{"compound": "cubic Rh3Pt", "space_group": "Pm-3m", "system": "neutral Vac(Rh) center, 32-site supercell, μ_Pt at the Pt-rich limit", "method": "DFT (r2SCAN)", "ΔEf [eV]": 1.38}
{"compound": "Si2(CN2)N2", "space_group": "Aea2", "system": "neutral C vacancy, C-rich", "method": "DFT (r2SCAN)", "ΔEf [eV]": 4.26}
{"compound": "gamma-nickel orthosilicate", "system": "neutral Vac(O) center, O-rich chemical potentials", "method": "r2SCAN+U", "ΔEf [eV]": 5.82}
{"compound": "In2GaAl3N6", "space_group": "R3", "system": "neutral In vacancy (site 1 of 2), 48-atom cell, from the pure elements", "method": "r2SCAN+rVV10", "ΔEf [eV]": 6.04}
{"compound": "cubic ScZr3N", "space_group": "Pm-3m", "system": "neutral Vac(Zr) center, 35-atom cell, chemical potentials of the pure elements", "method": "hybrid DFT (HSE06)", "remark": "doubtful: it includes the strain energy of another functional's geometry", "ΔEf [eV]": 3.21}
{"compound": "La2Ni4AgP3", "space_group": "P-4m2", "system": "neutral La-on-Ni antisite (site 1 of 3), 30-atom cell, from the pure elements", "method": "r2SCAN+rVV10", "ΔEf [eV]": 2.35}
{"compound": "tetragonal Ca2ScPt7P3", "space_group": "I-4m2", "system": "neutral Vac(Pt) center (site 2 of 4), 26-atom cell, chemical potentials of the pure elements", "method": "optB86b-vdW", "remark": "doubtful: it includes the strain energy of another functional's geometry", "ΔEf [eV]": 1.70}
{"compound": "tetragonal NiPd4", "space_group": "I4/mmm", "system": "neutral Vac(Pd) center, 4e (0, 0, 0.2), Pd-rich environment", "method": "DFT (r2SCAN)", "ΔEf [eV]": 1.30}
{"compound": "monoclinic ordered Hf0.5Ti0.5NbO4", "space_group": "Pm", "system": "neutral Vac(Nb) center (site 2 of 2), 24-atom cell, chemical potentials of the pure elements", "method": "DFT (r2SCAN)", "ΔEf [eV]": 5.08}
{"compound": "Mg2Hg5Te7", "space_group": "Cm", "system": "neutral Te vacancy (site 1 of 7), 42-atom cell, from the pure elements", "method": "hybrid DFT (HSE06)", "remark": "doubtful: it includes the strain energy of another functional's geometry", "ΔEf [eV]": 2.69}
{"compound": "tetragonal Ti2Al", "space_group": "I4/mmm", "system": "neutral H(i) center, 27-site supercell, μ_Ti at the Ti-rich limit", "method": "hybrid DFT (HSE06)", "remark": "doubtful: it includes the strain energy of another functional's geometry", "ΔEf [eV]": -0.52}
{"compound": "monoclinic FrCuCl3", "space_group": "C2/c", "system": "neutral Vac(Cl) center (5-fold site), 30-atom cell, chemical potentials of the pure elements", "method": "hybrid DFT (HSE06)", "remark": "doubtful: it includes the strain energy of another functional's geometry", "ΔEf [eV]": 1.38}
{"compound": "cubic ordered Hf0.5Ti0.5Cr2", "space_group": "F-43m", "system": "neutral Cr(Hf) center, 24-atom cell, chemical potentials of the pure elements", "method": "DFT (PBEsol)", "ΔEf [eV]": 1.33}
{"compound": "tetragonal WPd2Ag", "space_group": "P4/mmm", "system": "neutral Ag(Pd) center, 32-atom cell, chemical potentials of the pure elements", "method": "r2SCAN+SOC", "remark": "doubtful: it includes the strain energy of another functional's geometry", "ΔEf [eV]": 0.94}
{"compound": "trigonal Cd3Hg3S5Te", "space_group": "P3m1", "system": "neutral Vac(Cd) center (site 2 of 3), 36-atom cell, chemical potentials of the pure elements", "method": "AM05", "remark": "doubtful: it includes the strain energy of another functional's geometry", "ΔEf [eV]": 3.51}
{"compound": "tetragonal ordered MgSn0.5Si0.5P2", "space_group": "I-4", "system": "neutral Vac(P) center, P-rich chemical potentials", "method": "DFT (r2SCAN)", "ΔEf [eV]": 2.58}
{"compound": "Bi2In4S9", "space_group": "P21/m", "system": "neutral S vacancy, site 2e at 0.37 0.25 0.26, S-rich", "method": "r2SCAN+rVV10", "ΔEf [eV]": 1.98}
{"compound": "Y2ScGa9", "space_group": "P4/mmm", "system": "neutral Y interstitial, 24-atom cell, from the pure elements", "method": "hybrid DFT (HSE06)", "remark": "doubtful: it includes the strain energy of another functional's geometry", "ΔEf [eV]": 1.90}
{"compound": "painite (CaAl9ZrO15(BO3))", "system": "neutral Vac(Al) center, Wyckoff position 6h (0.01, 0.34, 0.25), in the Al-rich limit", "method": "DFT (r2SCAN)", "ΔEf [eV]": 12.80}
{"compound": "rhombohedral ZrNb3O6", "space_group": "R-3", "system": "neutral Vac(Nb) center, Nb-rich chemical potentials", "method": "DFT (r2SCAN)", "ΔEf [eV]": 4.25}
{"compound": "tetragonal MgPd5Zn2", "space_group": "I4/mmm", "system": "neutral Zn(Mg) center, 32-atom cell, chemical potentials of the pure elements", "method": "DFT (PBEsol)", "ΔEf [eV]": 0.66}
{"compound": "tetragonal Mn2RuZnN", "space_group": "P4/mmm", "system": "neutral Vac(N) center, 40-atom cell, chemical potentials of the pure elements", "method": "SevenNet-l3i5 (machine-learned potential)", "ΔEf [eV]": 0.05}
{"compound": "tetragonal ordered LaRh2Ge1.5Si0.5", "space_group": "P-4m2", "system": "neutral Vac(Ge) center (4-fold site), 40-atom cell, chemical potentials of the pure elements", "method": "vdW-DF3-opt2", "remark": "doubtful: it includes the strain energy of another functional's geometry", "ΔEf [eV]": 1.59}
{"compound": "rhombohedral ordered Cd0.4Zn0.6Te", "space_group": "R3m", "system": "neutral Cd(Te) center (site 3 of 5), 40-atom cell, chemical potentials of the pure elements", "method": "OFR2", "remark": "doubtful: it includes the strain energy of another functional's geometry", "ΔEf [eV]": 2.99}